DFT results

With r²SCAN+D3, we obtain for amorphous Ge29Ga14Te57 (remark: a learned potential made the glass) a formation energy of -0.054 eV/atom.

Calculations on B2 Ge1 Mg1 O6 (R3̄) (+4.5% (112̄0) biaxial strain) with HSE06+BSE yield a binding energy of the lowest direct exciton of 0.717 eV, an energy of the lowest bright exciton of 5.293 eV and a refractive index at 589 nm with excitons of 1.850.

With DFT-r2SCAN, we obtain for HfNi6Ga (P4/mmm) an interband ε2 (3 eV) of 13 and an interband ε2 (5 eV) of 9.7.

Calculations on a Cu₃NbSe₄ (110)/AlGaAs₂ (112) [zincblende (110)] junction with r²SCAN+rVV10 yield a shortest distance across of 2.31 Å.

Calculations on Ca1 In2 Se4 (Cccm) (300 K) with r²SCAN+rVV10 yield a median speed (heat carriers along the best direction) of 1.5 km/s and a median lifetime (heat carriers along the best direction) of 7.1 ps.

Calculations on Ag3 As1 O4 (C2/c) with HSE06 + spin-orbit coupling yield a undoped carriers of each sign (900 K) of 4.8e+16 per cm³.

Calculations on Ag1 Cd1 Ge1 Na1 Se4 (I4̄) with WC yield a volume of 26.9 Å³ per atom.

Calculations on Cd1 Ga1 P1 S1 (R3m) with DFT-HSE06 yield a theoretical band gap of 2.13 eV.

With r²SCAN with HSE06 band edges, we obtain for Au3In on Si(001) (remark: this method failed its lab check) an electron barrier of 0.71 eV and a hole barrier of 0.40 eV.

With r²SCAN+rVV10 shifted to the HSE06 gap, we obtain for CsCl-type TlBr (Pm3̄m) a direct absorption at 589 nm of 0.00 per μm and an efficiency of an ideal solar cell 0.5 μm thick by direct absorption of 12.1 %.

Calculations on Ni2ZrGe (Cmcm) with DFT-r2SCAN yield a reflectance (450 nm) of 50 %, a reflectance (550 nm) of 54 %, a reflectance (633 nm) of 56 % and a reflectance (650 nm) of 57 %.

With MACE-MPA-0+D3(BJ) (machine-learned potential), we obtain for Cu1 In1 Se3 Zn1 (Cm) (remark: without LO-TO splitting) a highest zone-center phonon of 226 cm⁻¹.

Calculations on Ru3 Sc2 Sn1 (P3̄m1) with DFT-r2SCAN yield a field gradient Vzz (Sc) of 0.74 ×10²¹ V/m², a field gradient's asymmetry (Sc) of 0.00, a quadrupole coupling size (Sc) of 3.93 MHz, a highest NQR line (Sc) of 0.843 MHz, a field gradient Vzz (Sn) of -4.17 ×10²¹ V/m² and a field gradient's asymmetry (Sn) of 0.00.

Calculations on YMnInBr6 (P-31c) with r²SCAN + spin-orbit coupling yield a magnetic anisotropy constant of -0.014 MJ/m³ and a magnetic anisotropy energy of -0.027 meV per magnetic atom.

With DFT-PBEsol, we obtain for ordered Sc₀.₆Ga₀.₂Al₀.₂N (R3m) (-3% strain applied along the [0001] axis) a volume of 12.7 Å³ per atom.

With DFT-r2SCAN, we obtain for Ga1 Nb14 Ta1 (P4/mmm) an absorption of a small sphere in water (400 to 700 nm) of 14 μm²/μm³ and an absorption of a small sphere in water (700 to 1350 nm) of 3.2 μm²/μm³.